Simulation summary

Compound & Symmetry & Method & Result \\
\hline
yttrium gallium garnet (Y3Ga5O12) & - & rVV10 & unit-cell volume 1933 Å³; number of atoms in the cell 160 \\
hexagonal Mg3Rh2PdIn3 & #189 & MS2 & unit-cell volume (Z = 1) 157.3 Å³; volume per atom 17.47 Å³ \\
trigonal LaScCu2Ge2 & #164 & DFT (r2SCAN) & unit-cell volume 113.8 Å³; number of atoms in the cell 6; volume per atom 18.96 Å³ \\
Li2Lu2Pd2PbSi & R3m & PET-OMat-S (machine-learned potential) & unit-cell volume (hexagonal axes, 24 atoms) 425.1 Å³ \\
tetragonal K2HfBrI5 & #107 & DFT (PBEsol) & unit-cell volume (Z = 2) 710.2 Å³; volume per atom 39.45 Å³ \\
Ni2CoCuIn8 & P422 & hybrid DFT (HSE06) & unit-cell volume 225.0 Å³; number of formula units Z 1 \\
LaMg4Ag2 & Cmmm & DFT (r2SCAN) & unit-cell volume (Z = 2) 330.4 Å³ \\
hexagonal Ru11Ni & #187 & DFT (PBEsol) & unit-cell volume (Z = 1) 157.4 Å³; volume per atom 13.12 Å³ \\
monoclinic W2TaSe6 & #8 & rev-vdW-DF2 & unit-cell volume 376.6 Å³; number of formula units Z 2; volume per atom 20.92 Å³ \\
rhombohedral AuAgI2 & #160 & MACE-MPA-0 (machine-learned potential) & unit-cell volume (hexagonal axes, 12 atoms) 427.1 Å³ \\
orthorhombic AgBSSe & #24 & PET-OMat-S (machine-learned potential) & unit-cell volume 284.9 Å³; number of atoms in the cell 16 \\
tetragonal LaSi2NbO8 & #119 & MACE-MPA-0 (machine-learned potential) & unit-cell volume (24 atoms) 294.0 Å³ \\
rhombohedral LaNi2Ge & #166 & vdW-DF2 & unit-cell volume (hexagonal axes, 12 atoms) 237.1 Å³ \\
omega-Zr & P6/mmm & DFT (PBEsol) & unit-cell volume (3 atoms) 66.60 Å³ \\
cubic PdAuIn2 & #225 & MACE-MPA-0 (machine-learned potential) & unit-cell volume (Z = 4) 309.7 Å³; volume per atom 19.36 Å³ \\
monoclinic FeAuBi4 & #10 & SevenNet-l3i5 (machine-learned potential) & unit-cell volume 155.6 Å³; number of formula units Z 1 \\
hexagonal lithium barium phosphate & #173 & DFT (r2SCAN) & unit-cell volume (Z = 2) 197.1 Å³; volume per atom 14.08 Å³ \\
orthorhombic MoWTl2O8 & #71 & DFT (r2SCAN) & unit-cell volume (24 atoms) 316.6 Å³ \\
hexagonal ScFeGe & #189 & PET-OMat-S (machine-learned potential) & unit-cell volume (9 atoms) 143.9 Å³ \\
orthorhombic In5As3O3 & #25 & DFT (r2SCAN) & unit-cell volume 281.0 Å³; number of atoms in the cell 11; volume per atom 25.54 Å³ \\
YScIr4 & F-43m & DFT (r2SCAN) & unit-cell volume 413.8 Å³; number of formula units Z 4; volume per atom 17.24 Å³ \\
rhombohedral AlCr3VSe8 & #160 & DFT (r2SCAN) & unit-cell volume (hexagonal axes) 840.5 Å³; number of formula units Z 3 \\
tetragonal LiMgAgTe2 & #119 & PET-OMat-S (machine-learned potential) & unit-cell volume (10 atoms) 281.6 Å³ \\
Al6AsP2Sb3 & P31m & MACE-MPA-0 (machine-learned potential) & unit-cell volume 304.6 Å³; number of atoms in the cell 12; volume per atom 25.38 Å³ \\